First-principles data

When a neutral N vacancy (site 1 of 3) in TaMo3CN3 (P3m1) (32-atom cell) is calculated with r2SCAN meta-GGA, the mean radial shift ⟨Δr⟩ of the defect's first neighbours (negative if inward) is -0.027 Å and the maximum displacement of a host atom from its unrelaxed position is 0.070 Å.
When a neutral Au vacancy in Mg4RhAu2Ag (R-3m) (32-atom cell) is calculated with r2SCAN meta-GGA, the mean radial shift ⟨Δr⟩ of the defect's first neighbours (negative if inward) is -0.011 Å and the maximum displacement of a host atom from its unrelaxed position is 0.154 Å.